First-principles data

formula  space group  functional  plasma frequency [eV]  rms Fermi velocity [×10⁵ m/s]  resistivity times mean free path [×10⁻¹⁶ Ω m²]  lowest plasma frequency [eV]  highest plasma frequency [eV]  resistivity times mean free path along best axis [×10⁻¹⁶ Ω m²]
Ba2Sr2Zn3  R-3m, rhombohedral  r²SCAN  2.65  3.24  24.3  2.57  2.81  22.9